According to r²SCAN, the (10-11) surface of Cu6Zn3As4S12 (R3) (ending in AsS over As, from the bulk band edges) has a conduction band minimum below the vacuum level of 4.85 eV.